1. Ca-Sc compound CaSc3 (P-6m2): DFT-r2SCAN ρ 2.59 g/cc
2. glassy titanium hafnium oxide (Hf/(Ti+Hf) = 0.15): r²SCAN+rVV10 (remark: a learned potential made the glass) mass density 4.77 g/cc
3. glassy Si0.58Sr0.42Ox: a learned potential mass density 3.321 g/cc, atomic density (N) 65.863 atoms/nm³, mean cation coordination number 5.207
4. Mg2AsH (R-3m): DFT-r2SCAN ρ 3.310 g/cc, mean NN distance 2.600 Å, a-axis lattice constant 4.169 Å, lattice parameter c 12.45 Å, average nearest-neighbor distance at the 6-coordinate As site 2.671 Å